Calculated properties

[r²SCAN] FeTi₅Sb₂ (I4/mcm, no. 140): volume of the unit cell = 556.2 Å³, number of formula units Z = 4, volume per atom = 17.38 Å³
[B3LYP] cubic sodium tungstate: volume of the unit cell (Z = 8) = 779.0 Å³, volume per atom = 13.91 Å³
[r²SCAN] Pt₆TiNb (P4/mmm, no. 123): volume of the unit cell = 123.3 Å³, number of formula units Z = 1
[PET-OMAD-S (machine-learned potential)] ZnWO₄ (zinc tungstate) (Pnc2, no. 30): volume of the unit cell = 132.0 Å³, number of formula units Z = 2, volume per atom = 11.00 Å³
[GGA-PBEsol] ZnMg₄S₂Se₃ (Imm2, no. 44): volume of the unit cell = 477.7 Å³, number of atoms in the cell = 20, volume per atom = 23.89 Å³
[PET-MAD-S 1.6+D3(BJ) (machine-learned potential)] Ga₅InP₂Sb₄ (P3m1, no. 156): volume of the unit cell = 316.6 Å³, number of formula units Z = 1
[HSE] Sn₂CdBeP₄ (I4̄, no. 82): volume of the unit cell = 358.9 Å³, number of atoms in the cell = 16
[HSE] RaO (radium oxide) (P6₃mc, no. 186): volume of the unit cell = 112.8 Å³, number of atoms in the cell = 4
[CHGNet 0.3.0 (machine-learned potential)] Hf₂CaSrO₆ (P4/mmm, no. 123): volume of the unit cell = 140.1 Å³, number of formula units Z = 1, volume per atom = 14.01 Å³
[r²SCAN] CrSi₃ (Fddd, no. 70): volume of the unit cell = 832.6 Å³, number of formula units Z = 16
[r2SCAN+U] PuMgLi₂O₄ (I4̄m2, no. 119): volume of the unit cell (Z = 2) = 175.8 Å³
[r2SCAN+rVV10] SiBr4 (I-42m): volume of the unit cell = 330.6 Å³, number of formula units Z = 2
[PET-OMAD-S (machine-learned potential)] Ag2CuSbS4 (I-4): volume of the unit cell (16 atoms) = 346.8 Å³, volume per atom = 21.68 Å³
[PBE+D3(BJ)] AlB7Sb8 (P-6m2): volume of the unit cell (Z = 1) = 325.3 Å³, volume per atom = 20.33 Å³
[r2SCAN+rVV10] TaTlCl₆ (F4̄3m, no. 216): volume of the unit cell = 934.1 Å³, number of formula units Z = 4
[r2SCAN+rVV10] Bi₂Rb₃I₆Cl₃ (P3̄m1, no. 164): volume of the unit cell = 575.7 Å³, number of atoms in the cell = 14
[r²SCAN] V₃PaO₆ (R3, no. 146): volume of the unit cell (hexagonal axes) = 346.2 Å³, number of atoms in the cell = 30, volume per atom = 11.54 Å³
[SevenNet-0 (machine-learned potential)] TiCs₂PCl (P6̄m2, no. 187): volume of the unit cell = 188.2 Å³, number of atoms in the cell = 5
[r2SCAN+rVV10] BeO (beryllium oxide) (P6₃/mmc, no. 194): volume of the unit cell = 32.32 Å³, number of formula units Z = 2
[r2SCAN+rVV10] Bi₅Ti₂S₁₂ (C2/m, no. 12): volume of the unit cell = 902.9 Å³, number of atoms in the cell = 38
[r²SCAN] MoVN (P31m, no. 157): volume of the unit cell (9 atoms) = 101.6 Å³
[MACE-MPA-0 (machine-learned potential)] Au₃WMg₂ (P4/mmm, no. 123): volume of the unit cell (Z = 1) = 102.4 Å³, volume per atom = 17.06 Å³
[r²SCAN] Ag2CdSnSe4 (Ama2): volume of the unit cell (32 atoms) = 906.3 Å³
[r2SCAN+U] Ni₂₄MgSr₂₃O₇₂ (Cm, no. 8): volume of the unit cell = 2885 Å³, number of atoms in the cell = 240